* Ir<sub>2</sub>FeCr (Pmmm): r²SCAN (remark: doubtful: it relaxed to a cell whose proportions differ from the given one's by over 8%) frequency of the lowest Γ-point optical mode (negative values denote imaginary frequencies) 117.7 cm^-1
* Nb2Co3Al (Cmmm): r²SCAN frequency of the lowest Γ-point optical mode (negative values denote imaginary frequencies) 50.70 cm^-1